cubic Al2CoTi (Fm-3m) was studied in DFT (r2SCAN), where its volume of the unit cell (Z = 4) equals 218.8 Å³. Within DFT (PBEsol), rhombohedral WMo3O6 (R3) is found to have a volume of the unit cell (hexagonal axes) of 310.5 Å³, a number of formula units Z of 3 and a volume per atom of 10.35 Å³. Within PET-MAD-S 1.6+D3(BJ) (machine-learned potential), tetragonal Hf4Sr2PbBaO12 (I4/mmm) is found to have a volume of the unit cell of 560.6 Å³, a number of atoms in the cell of 40 and a volume per atom of 14.02 Å³. Within PET-MAD-S 1.6 (machine-learned potential), KAgSe (P4/nmm) is found to have a volume of the unit cell (6 atoms) of 157.1 Å³. monoclinic RuNi2Sc8 (C2/m) was studied in DFT (r2SCAN), where its volume of the unit cell equals 432.3 Å³, its number of formula units Z equals 2 and its volume per atom equals 19.65 Å³. cubic TiBaO3 was studied in rev-vdW-DF2, where its volume of the unit cell equals 63.80 Å³ and its number of atoms in the cell equals 5. AsSe2 (P-3m1) was studied in rev-vdW-DF2, where its volume of the unit cell equals 68.37 Å³ and its number of formula units Z equals 1. Within r2SCANh, orthorhombic Zn15SrS16 (Pmn21) is found to have a volume of the unit cell (Z = 2) of 1302 Å³ and a volume per atom of 20.34 Å³. Na2MnGeO4 (Pc) was studied in r2SCAN+rVV10, where its volume of the unit cell equals 217.9 Å³ and its number of atoms in the cell equals 16. orthorhombic SnAl2O5 (Cmcm) was studied in SevenNet-0 (machine-learned potential), where its volume of the unit cell (32 atoms) equals 362.6 Å³. orthorhombic MgAsP (C222) was studied in DFT (r2SCAN), where its volume of the unit cell (Z = 8) equals 546.6 Å³ and its volume per atom equals 22.77 Å³. orthorhombic Ti2ScKO6 (Pmc21) was studied in DFT (r2SCAN), where its volume of the unit cell equals 221.0 Å³ and its number of formula units Z equals 2. orthorhombic IrCr3O7F (Amm2) was studied in DFT (r2SCAN), where its volume of the unit cell equals 239.8 Å³ and its number of formula units Z equals 2. Within PET-OMat-S (machine-learned potential), GdCoPbSi2 (Ama2) is found to have a volume of the unit cell of 383.0 Å³ and a number of atoms in the cell of 20. Within DFT (r2SCAN), tetragonal VTa5Sb2 (P-4m2) is found to have a volume of the unit cell of 142.2 Å³ and a number of atoms in the cell of 8. cubic CrS2 (Pa-3) was studied in SevenNet-l3i5 (machine-learned potential), where its volume of the unit cell equals 188.9 Å³ and its number of atoms in the cell equals 12. Within DFT (PBEsol), orthorhombic Bi2Ba (Cmcm) is found to have a volume of the unit cell of 422.7 Å³ and a number of formula units Z of 4. Within r2SCAN+D3(BJ), Bi3SbS4F4 (Pm) is found to have a volume of the unit cell of 224.3 Å³ and a number of formula units Z of 1. cubic AgCd3Ca4 (Im-3m) was studied in DFT (r2SCAN), where its volume of the unit cell equals 434.4 Å³, its number of atoms in the cell equals 16 and its volume per atom equals 27.15 Å³. Sb10Te3 (R-3m) was studied in DFT (PBEsol), where its volume of the unit cell (hexagonal axes, 39 atoms) equals 1188 Å³. Within r2SCAN+U, cubic MnPbO3 (Fd-3m) is found to have a volume of the unit cell (Z = 16) of 991.2 Å³. Within DFT (PBEsol), monoclinic AlNa3P2 (C2/c) (remark: doubtful: it relaxed to a cell whose proportions differ from the given one's by over 8%) is found to have a volume of the unit cell of 530.5 Å³ and a number of formula units Z of 4. tetragonal Mn2BeSi2O7 (P-421m) was studied in r2SCAN+U+rVV10, where its volume of the unit cell (Z = 2) equals 250.3 Å³ and its volume per atom equals 10.43 Å³. Within r2SCAN+rVV10, tetragonal BaSeO4 (I41/amd) is found to have a volume of the unit cell of 418.3 Å³ and a number of atoms in the cell of 24. zinc-blende InSb (F-43m) was studied in DFT (PBEsol), where its volume of the unit cell (8 atoms) equals 276.4 Å³. tetragonal Mn2V2C (P4/nmm) was studied in DFT (r2SCAN), where its volume of the unit cell equals 117.4 Å³, its number of atoms in the cell equals 10 and its volume per atom equals 11.74 Å³. hexagonal V3Ta2Si (P63/mmc) was studied in PET-OMat-S (machine-learned potential), where its volume of the unit cell (12 atoms) equals 177.1 Å³. Within PET-OMat-S (machine-learned potential), cubic AuSr2Sb (Fm-3m) is found to have a volume of the unit cell (Z = 4) of 498.3 Å³. hexagonal Zn4Mg6Sr (P-6m2) was studied in DFT (r2SCAN), where its volume of the unit cell equals 232.6 Å³ and its number of atoms in the cell equals 11. hexagonal IrV2C (P63/mmc) was studied in PET-OMat-S (machine-learned potential), where its volume of the unit cell (8 atoms) equals 92.87 Å³ and its volume per atom equals 11.61 Å³. Within r2SCAN+U, Ni7SnB16O32 (C2) is found to have a volume of the unit cell of 898.2 Å³, a number of atoms in the cell of 112 and a volume per atom of 8.020 Å³. Within B3LYP, δ-MoN (P63mc) is found to have a volume of the unit cell (16 atoms) of 163.7 Å³.